First-principles data

With DFT (r2SCAN), we obtain for the Pd₃B/O-terminated diamond(100) interface an interfacial energy per unit area (γ_int) of -1.21 J/m2.
With DFT (r2SCAN), we obtain for the Sn/N-terminated diamond(111) interface an interfacial energy per unit area (γ_int) of 3.47 J/m2.
Calculations on YIn3 on diamond(001) with DFT (r2SCAN) yield an interfacial energy per unit area (γ_int) of 4.27 J/m2.
Calculations on the TiIr/CdZnTe₂(110) interface with DFT (r2SCAN) yield an interfacial energy per unit area (γ_int) of 1.12 J/m2.
Calculations on the La₂Ni₃/ZnO(0001) interface with DFT (r2SCAN) yield an interfacial energy per unit area (γ_int) of -3.79 J/m2.
With DFT (r2SCAN), we obtain for the Cu₂Sb/O-terminated diamond(110) interface an interfacial energy per unit area (γ_int) of 1.71 J/m2.
With DFT (r2SCAN), we obtain for the Zr₂Ag/β-Ga₂O₃(100) interface an interfacial energy per unit area (γ_int) of -4.43 J/m2.
Calculations on YGa on CdTe(001) with DFT (r2SCAN) yield an interfacial energy per unit area (γ_int) of -0.97 J/m2.